DFT results

[PBE] Sr3HfTi2O9 in P4/mmm: conventional cell volume = 195.2 Å³, number of atoms in the cell = 15, volume per atom = 13.01 Å³
[Hartree-Fock] B2PAs in I-42d, tetragonal: conventional cell volume (Z = 4) = 205.4 Å³
[MACE-MPA-0 (machine-learned potential)] CsLiOsO4 in I-4: conventional cell volume = 299.3 Å³, number of formula units Z = 2
[r²SCAN+rVV10] CdIn2SnN4 in Pmn21, orthorhombic: conventional cell volume = 247.4 Å³, number of atoms in the cell = 16